Calculated properties

A substitutional N impurity at the O site in ordered Mg₀.₁₂₅Zn₀.₈₇₅O [#156] (1b site (1/3, 2/3, 0.88), under the growth conditions most favorable for the defect) was studied in r²SCAN with HSE06 band edges (remark: further charges may be stable), where its charge-state 0 formation energy (EF at the VB maximum) equals 2.41 eV and its charge-state -1 formation energy (EF at the VB maximum) equals 4.12 eV.